Computed values

[DFT-r2SCAN] Li6FeH8 (space group Fm-3m): cell volume (60 atoms) = 474.0 Å³
[PET-OMat-S+D3(BJ) (machine-learned potential)] SnSSe (space group P63mc): conventional cell volume (Z = 2) = 145.3 Å³
[PET-OMAD-S (machine-learned potential)] Cu8SiGe3 (space group I4mm): conventional cell volume = 315.6 Å³, number of formula units Z = 2
[DFT-r2SCAN] BiPt6Sc12 (space group Im-3): unit cell volume (Z = 2) = 816.6 Å³
[DFT (LDA)] Cu3AsSe3S (space group R3m): unit cell volume (hexagonal axes) = 477.8 Å³, number of formula units Z = 3
[MACE-MPA-0 (machine-learned potential)] GaNi4Ca4 (space group C2/m): unit cell volume (18 atoms) = 375.4 Å³
[DFT-r2SCAN] In2WO6 (space group P321): unit-cell volume = 331.3 Å³, number of atoms in the cell = 27
[BKS (force field)] stishovite (SiO2): cell volume V = 45.76 Å³, number of formula units Z = 2, volume per atom = 7.626 Å³
[PBEsol+D3(BJ)] Mg3Rb2GeP4 (space group C222): conventional cell volume (Z = 2) = 467.8 Å³
[r2SCAN+rVV10] Ba8Te4Se3S (space group R-3m): unit-cell volume (hexagonal axes) = 1872 Å³, number of atoms in the cell = 48
[DFT-HSE06] LaSrSi2 (space group Cmcm): cell volume V (16 atoms) = 431.1 Å³
[DFT-r2SCAN] TiMnIr2 (space group P4/mmm): volume of the unit cell (4 atoms) = 57.20 Å³, volume per atom = 14.30 Å³
[DFT-r2SCAN] Ga3LaO3 (space group Pc): unit-cell volume (70 atoms) = 984.9 Å³
[DFT-r2SCAN] KLuO2 (space group R-3m): unit cell volume (hexagonal axes, Z = 3) = 213.8 Å³
[DFT-PBEsol] cubic Laves phase Mg2La: unit cell volume = 654.0 Å³, number of atoms in the cell = 24, volume per atom = 27.25 Å³
[DFT-r2SCAN] NbC (space group P-6m2): cell volume V = 23.19 Å³, number of atoms in the cell = 2, volume per atom = 11.60 Å³
[rSCAN] δ-TiN: unit cell volume = 75.80 Å³, number of atoms in the cell = 8, volume per atom = 9.475 Å³
[WC] MgZrPd2 (space group P63/mmc): cell volume V (8 atoms) = 141.5 Å³
[EAM (force field)] Cu3Ni (space group Cmme) (remark: doubtful: it relaxed to a cell whose proportions differ from the given one's by over 8%): unit-cell volume = 194.6 Å³, number of formula units Z = 4
[PET-OMat-S (machine-learned potential)] zircon VScO4: unit-cell volume (24 atoms) = 292.5 Å³
[OFR2] MoC (space group P63/mmc): unit-cell volume (4 atoms) = 47.73 Å³, volume per atom = 11.93 Å³
[r2SCAN+U] NiLa2O5 (space group P21/m): volume of the conventional unit cell = 241.1 Å³, number of atoms in the cell = 16
[SevenNet-l3i5 (machine-learned potential)] GaMgLiO3 (space group Imm2): volume of the conventional unit cell (Z = 2) = 110.2 Å³
[DFT (LDA)] Bi2LiNaO6 (space group R3): cell volume (hexagonal axes, 30 atoms) = 373.2 Å³
[PET-OMat-S (machine-learned potential)] Ga2Mg (space group P6/mmm): unit cell volume (3 atoms) = 57.01 Å³, volume per atom = 19.00 Å³
[DFT-r2SCAN] SnTiHfSiO8 (space group I-4m2): unit-cell volume = 272.7 Å³, number of formula units Z = 2
[PW91] rock salt LaTe (space group Fm-3m): unit cell volume = 272.0 Å³, number of formula units Z = 4, volume per atom = 34.01 Å³
[DFT-PBEsol] Ba3ZrHf2O9 (space group P-3m1): unit-cell volume (Z = 1) = 216.8 Å³, volume per atom = 14.45 Å³
[r2SCAN+rVV10] Rb2GeSe3 (space group C2/m): cell volume (Z = 4) = 807.8 Å³, volume per atom = 33.66 Å³
[DFT-r2SCAN] GaFe4Sc (space group F-43m): volume of the unit cell (24 atoms) = 331.0 Å³
[r2SCAN+rVV10] SnTiRu2 (space group I4/mmm): volume of the unit cell (Z = 4) = 242.7 Å³
[DFT-r2SCAN] Mn4Bi3LaO12 (space group Pm): cell volume V (20 atoms) = 238.6 Å³